Nb4Ru5Al (P4/mmm)
functional: r2SCAN
enthalpy of formation: -0.40 eV/atom

Mg7CuO8 (P4/mmm)
functional: PBEsol
enthalpy of formation: -2.48 eV/atom

Mg3InGe8 (R-3m)
functional: r2SCAN
enthalpy of formation: 0.03 eV/atom

CuWO3F2 (P21/m)
functional: r2SCAN
enthalpy of formation: -2.13 eV/atom

thallium tetrafluoroaluminate (C2/c)
functional: r2SCAN
enthalpy of formation: -3.26 eV/atom

ScRuCoP2 (I-4m2)
functional: r2SCAN
enthalpy of formation: -0.98 eV/atom

zinc metastannate (R3m), two-dimensional crystal, 1L nanosheet
functional: rev-vdW-DF2
enthalpy of formation: -1.51 eV/atom

Pt4Te (P-421c)
functional: r2SCAN
enthalpy of formation: 0.05 eV/atom

ThRh2In2 (Cmc21)
functional: r2SCAN
enthalpy of formation: -0.72 eV/atom

GdYbS3 (Cmcm)
functional: r2SCAN
enthalpy of formation: -2.19 eV/atom

C6H6N4O2 (P-1)
functional: r2SCAN+rVV10
enthalpy of formation: -0.28 eV/atom

LaRh2P2 (P4/nmm)
functional: r2SCAN
enthalpy of formation: -1.23 eV/atom